Sb(N3)3 (R-3), (01-15) surface; r2SCAN+rVV10; surface energy: 0.19 J/m²
V4N3 (I4/mmm), (001) surface; DFT-r2SCAN; surface energy: 1.72 J/m²